Within CHGNet 0.3.0 (machine-learned potential), SnPb₃Te₄ (C2/m) is found to have a unit cell volume of 556.8 Å³ and a number of atoms in the cell of 16.

Cd₃HgTe₄ (I4̄2m) was studied in r2SCAN+rVV10, where its unit cell volume equals 554.1 Å³ and its number of formula units Z equals 2.

TaHfH₄ (P4/mmm) was studied in r2SCAN, where its unit cell volume equals 48.78 Å³, its number of formula units Z equals 1 and its volume per atom equals 8.130 Å³.

Zn₂Ir₄NaKGe₄ (P4mm) was studied in r2SCAN+rVV10, where its unit cell volume equals 226.6 Å³ and its number of formula units Z equals 1.

hcp Sc (P6₃/mmc) was studied in r2SCAN, where its unit cell volume (2 atoms) equals 49.82 Å³.

Pt₄Er₅ (Pnma) was studied in r2SCAN, where its unit cell volume (Z = 4) equals 795.6 Å³.

Within r2SCAN, CoZrGe₂ (P4/nmm) is found to have a unit cell volume of 128.0 Å³ and a number of atoms in the cell of 8.

Within r2SCAN, InCu₂Sr₂ (Immm) is found to have a unit cell volume of 255.2 Å³, a number of formula units Z of 2 and a volume per atom of 25.52 Å³.

Ga₂In₂AsSb₃ (Pm) was studied in SOGGA, where its unit cell volume (8 atoms) equals 236.1 Å³.

Within r2SCAN+rVV10, TcHgCs₂Cl₆ (R3̄m) is found to have a unit cell volume (hexagonal axes) of 2166 Å³ and a number of formula units Z of 6.

Within HISS+SOC, V₃WN₄ (P3m1) is found to have a unit cell volume of 84.46 Å³, a number of atoms in the cell of 8 and a volume per atom of 10.56 Å³.

Within MS2, Ga₂Ru (Fddd) is found to have a unit cell volume of 330.2 Å³ and a number of formula units Z of 8.

Within r2SCAN, AuTl2 (I4/mcm) is found to have a unit cell volume of 307.1 Å³ and a number of formula units Z of 4.

NaCuTe (P-6m2) was studied in r2SCAN+rVV10, where its unit cell volume (Z = 1) equals 72.69 Å³.

NiRu (P3m1) was studied in LDA, where its unit cell volume (Z = 3) equals 71.04 Å³.

IrRe₃ (I4/mmm) was studied in PBEsol, where its unit cell volume (8 atoms) equals 115.1 Å³.

Within PET-OMAD-S+D3(BJ) (machine-learned potential), MgHgZn2Te4 (C2) is found to have a unit cell volume of 474.5 Å³, a number of formula units Z of 2 and a volume per atom of 29.66 Å³.

Within mBEEF, CaH₂ (Fm3̄m) is found to have a unit cell volume of 168.6 Å³ and a number of formula units Z of 4.

Within PBE+D3(BJ), MoPBr (P6̄m2) is found to have a unit cell volume (Z = 2) of 107.1 Å³ and a volume per atom of 17.85 Å³.

Within r2SCAN, HfInAg₃O₅ (P31m) is found to have a unit cell volume of 894.6 Å³ and a number of atoms in the cell of 60.

MnLaSi (P4/nmm) was studied in r2SCAN, where its unit cell volume (6 atoms) equals 133.1 Å³ and its volume per atom equals 22.19 Å³.

Within r2SCAN, Cr₂Cs₃Br₉ (P6₃/mmc) is found to have a unit cell volume (Z = 2) of 956.8 Å³.

ordered Sn₀.₂₅Si₀.₇₅C (P4̄3m) was studied in PBE+D3, where its unit cell volume (8 atoms) equals 93.53 Å³ and its volume per atom equals 11.69 Å³.

Within r2SCAN, Co₃Mn₄ (R3̄) is found to have a unit cell volume (hexagonal axes, 42 atoms) of 499.4 Å³.